With r²SCAN, we obtain for ZrCoAl5 [P4/mmm] an average atomic basin volume of zirconium from Bader analysis of 15.9 Å3, an average atomic basin volume of cobalt from Bader analysis of 30.1 Å3 and an average atomic basin volume of aluminum from Bader analysis of 13.1 Å3.

With r²SCAN, we obtain for KTl₂ReF₈ [P2/m, monoclinic] an average atomic basin volume of potassium from Bader analysis of 21.4 Å3, an average atomic basin volume of thallium from Bader analysis of 33.4 Å3, an average atomic basin volume of rhenium from Bader analysis of 10.2 Å3 and an average atomic basin volume of fluorine from Bader analysis of 16.7 Å3.